RbNdO2 (space group R-3m); self-consistent phonons (a learned potential corrected by PBEsol, on DFT's structure as the potential relaxed it when warm); onset temperature of dynamic stability by SCPH using a PBEsol-corrected machine-learning potential 0.0 K; static SCPH frequency of the lowest cell-doubling mode at room temperature with a PBEsol-corrected potential 40 cm-1; static frequency ω of the lowest-lying q = 0 optical phonon at room temperature by SCPH on a PBEsol-corrected potential 63 cm-1; static frequency of the lowest zone-centre optic mode, provided it is polar, at room temperature from SCPH using a potential corrected to PBEsol 63 cm-1; SCPH static-limit frequency of the lowest superlattice phonon at room temperature with a potential corrected to the PBEsol level 40 cm-1; vibrational entropy at 300 K by SCPH in a potential corrected to PBEsol 118.8 J/(mol K)
double perovskite ErNaCs$_{2}$Cl$_{6}$; self-consistent phonons (a learned potential corrected by PBEsol, on DFT's structure as the potential relaxed it when warm); onset temperature of dynamic stability by SCPH using a PBEsol-corrected machine-learning potential 0.0 K; static SCPH frequency of the lowest cell-doubling mode at room temperature with a PBEsol-corrected potential 24 cm-1; static frequency ω of the lowest-lying q = 0 optical phonon at room temperature by SCPH on a PBEsol-corrected potential 22 cm-1; SCPH static-limit frequency of the lowest superlattice phonon at room temperature with a potential corrected to the PBEsol level 21 cm-1; vibrational entropy at 300 K by SCPH in a potential corrected to PBEsol 452 J/(mol K); F$_{vib}$(300 K) from SCPH with a PBEsol-corrected MLIP -62.8 meV atom⁻¹
rhombohedral SmRbTe$_{2}$ (space group #166); self-consistent phonons (a learned potential corrected by PBEsol, on DFT's structure as the potential relaxed it when warm); onset temperature of dynamic stability by SCPH using a PBEsol-corrected machine-learning potential 0.0 K; static SCPH frequency of the lowest cell-doubling mode at room temperature with a PBEsol-corrected potential 25 cm-1; static frequency ω of the lowest-lying q = 0 optical phonon at room temperature by SCPH on a PBEsol-corrected potential 61 cm-1; static frequency of the lowest zone-centre optic mode, provided it is polar, at room temperature from SCPH using a potential corrected to PBEsol 61 cm-1; SCPH static-limit frequency of the lowest superlattice phonon at room temperature with a potential corrected to the PBEsol level 25 cm-1; vibrational entropy at 300 K by SCPH in a potential corrected to PBEsol 193.6 J/(mol K)